Computed values

Ba₃TaNb₅Si₄O₂₆ [Cm]
functional: r2SCAN with the gap of HSE06, with independent particles
k_film(193 nm): 1.14
thin-film refractive index (n) at λ = 193 nm: 2.18

NaLa₃Te₄ [I4/mmm]
functional: r2SCAN, with independent particles
k_film(193 nm): 2.09
thin-film refractive index (n) at λ = 193 nm: 1.72
absorber thickness for OD = 3 at λ = 193 nm: 51 nm

LiBa₄Ge₂ON₅ [P1]
functional: r2SCAN with the gap of HSE06, with independent particles
k_film(193 nm): 1.13
thin-film refractive index (n) at λ = 193 nm: 2.20

Hg₂In₅Te₂ [Cmce]
functional: r2SCAN+rVV10, with independent particles
k_film(193 nm): 1.76
thin-film refractive index (n) at λ = 193 nm: 0.55